Computed values

Formula, Space group, System, Functional, Remark, Result, expt.
monoclinic K2TiSb2Se6, "C2/m, No. 12", -, r2SCAN with spin–orbit coupling, -, spin splitting ΔE_VB 0.00 meV; linear spin-splitting coefficient for holes 0.00 eV Å; conduction-band spin splitting Δ_c 0.00 meV; linear spin-splitting coefficient of the conduction band 0.00 eV Å, -
Li4CrAsO6, C2, -, r2SCAN+U, -, splitting between the top valence band and the next same-spin band 0.05 eV, -
rhombohedral AlGa4NP4, "R3m, No. 160", -, LDA, -, volume 17.9 Å³/atom, -
hexagonal PbTe, "P63/mmc, No. 194", +1.2% equibiaxial strain in (11-20), revTPSS, doubtful: the gap is so narrow that the bands may be crossed or inverted, theoretical bandgap 0.13 eV, "unstrained PbTe (phase not stated): band gap 0.29 eV (298 K, direct, at L, optical absorption)"
indium arsenide/Hg0.375Zn0.125Cd0.5Se0.5625Te0.4375 heterojunction grown on GaSb(110), -, -, HSE06 with spin–orbit coupling, -, valence band step from Hg0.375Zn0.125Cd0.5Se0.5625Te0.4375 to InAs 0.0306 eV; theoretical band gap of InAs 0.253 eV; theoretical band gap of Hg0.375Zn0.125Cd0.5Se0.5625Te0.4375 0.579 eV, -
monoclinic AgBiAuSe3, "P21/m, No. 11", -, r2SCAN+rVV10, -, plasma frequency 3.09 eV; rms band velocity at the Fermi level 4.37 ×10⁵ m/s; ρ_0 × λ 24.9 ×10⁻¹⁶ Ω m²; lowest plasma frequency ω_p 2.28 eV; largest intraband plasma frequency 3.72 eV; best-axis ρλ 19.3 ×10⁻¹⁶ Ω m², -
trigonal BaCa2MgSi2O8, "P-3m1, No. 164", -, r2SCAN, -, energy above the convex hull 18 meV per atom; cohesive energy 6.10 eV/atom; density 4.09 g/cc, -
trigonal CsMnRhCl6, "P312, No. 149", -, r2SCAN+U+rVV10, -, theoretical bandgap 2.12 eV, -
trigonal Ni3P2Se8, "P-3m1, No. 164", T/K = 600, r2SCAN+rVV10, -, phonon frequency at which cumulative κ_lat reaches 50% of the total 27 cm⁻¹; phonon frequency at which cumulative κ_lat reaches 90% of the total 101 cm⁻¹, -
(010)-oriented orthorhombic Ta2Ni3S8 surface, "Pbam, No. 55", "top layer S, then Ni and S", r2SCAN, -, outward displacement of the outermost S atoms relative to the slab centre 0.03 Å, -
trigonal Mg6Pd2Al, "P-3m1, No. 164", -, optB88-vdW, -, density of states within about 0.2 eV of the Fermi energy 0.284 states/eV per atom, -
tetragonal Ca2Pt3GeSi4, "P-4m2, No. 115", -, r2SCAN, -, average Bader charge of Ca 1.42 e; average Bader charge of Pt -1.85 e; average Bader charge of Ge -0.23 e; average Bader charge of Si 0.73 e, -